Computed values

Q: What does r²SCAN+rVV10 give for trigonal Ta2CSeS [P3m1]?
A: The reflectance (λ = 450 nm) is 32 %, the reflectance (λ = 550 nm) is 31 %, the reflectance (λ = 633 nm) is 38 % and the reflectance (λ = 650 nm) is 40 %.

Q: What does r²SCAN+rVV10 give for orthorhombic Sn2TeSe2 [Immm]?
A: The lightness in the CIE L*a*b* color space is 73, the colour parameter a* is 0.00, the b* value is 1 and the colour coordinate C* (CIELAB) is 1.